Simulation summary

- ScTiRu₆B (scandium titanium ruthenium boride) in F4̄3m: DFT-r2SCAN volume of the unit cell (Z = 4) 497.5 Å³, volume per atom 13.82 Å³
- Ta₂SnTe₆ (tantalum tin telluride) in C2/m: r²SCAN+rVV10 volume of the conventional unit cell 525.5 Å³, number of atoms in the cell 18
- Ga3AlAs4 in Amm2: DFT-r2SCAN unit cell volume 364.4 Å³, number of formula units Z 2
- ZrCoNi intermetallic in Cmcm: DFT-PBEsol volume of the unit cell 164.7 Å³, number of formula units Z 4
- Ta4W4CuRu in Cmmm: MACE-MPA-0 (machine-learned potential) volume of the unit cell (Z = 2) 326.2 Å³
- Te₄As₃PS₂ in Cm: rVV10 volume of the unit cell (Z = 2) 536.0 Å³, volume per atom 26.80 Å³
- GaAl₃N₃Sb in Cm: DFT-r2SCAN unit cell volume 252.4 Å³, number of formula units Z 2
- CoNi₄Au₃ intermetallic in Cmmm: DFT-PBEsol unit cell volume (16 atoms) 207.1 Å³
- Lu₃TaO₇ (lutetium tantalum oxide) in C222₁: SevenNet-l3i5 (machine-learned potential) cell volume V (44 atoms) 566.8 Å³
- ordered Ga₀.₅Al₀.₅Sb in Pmm2: PET-OMAD-S (machine-learned potential) conventional cell volume (12 atoms) 345.9 Å³
- PbGe₃Se₄ in Pm: rev-vdW-DF2 unit cell volume (Z = 1) 199.2 Å³
- monoclinic MoO₂: DFT-PBE cell volume V (Z = 4) 134.0 Å³
- Hf₄AgZn intermetallic in P4/mmm: MACE-MPA-0 (machine-learned potential) unit cell volume (Z = 1) 120.6 Å³, volume per atom 20.10 Å³
- AlB2-type NbB₂: DFT-r2SCAN unit cell volume (3 atoms) 27.68 Å³
- Hf₃Zr₃Rh₄Cu₂ intermetallic in I4/mmm: PET-MAD-S 1.6 (machine-learned potential) conventional cell volume 417.4 Å³, number of formula units Z 2
- TaTi3S8 in P-3m1: GFN1-xTB (tight binding) (remark: doubtful: it relaxed to a cell whose proportions differ from the given one's by over 8%) volume of the unit cell (12 atoms) 202.2 Å³
- ordered PbS₀.₂₅Se₀.₂₅Te₀.₅ in C2/m: PET-MAD-S 1.6 (machine-learned potential) volume of the conventional unit cell (16 atoms) 504.8 Å³
- CsCl₃ (cesium chloride) in Pnma: r²SCAN+rVV10 unit cell volume (Z = 4) 522.4 Å³
- SrCu₂Au₃ intermetallic in P6/mmm: DFT-r2SCAN volume of the unit cell (6 atoms) 114.7 Å³
- Ag₂HgGeTe₄ in I4̄: optB88-vdW unit cell volume 529.8 Å³, number of atoms in the cell 16
- YMoGe (yttrium molybdenum germanide) in P4/nmm: HISS (remark: doubtful) unit-cell volume 117.7 Å³, number of atoms in the cell 6
- Sn₅Si (tin silicide) in P6₃/mcm: DFT-r2SCAN unit cell volume (24 atoms) 774.2 Å³
- rocksalt AgI: HSEsol volume of the conventional unit cell (Z = 4) 219.8 Å³
- SrMgAg₂ intermetallic in P6₃/mmc: MS2 unit cell volume (8 atoms) 205.5 Å³, volume per atom 25.69 Å³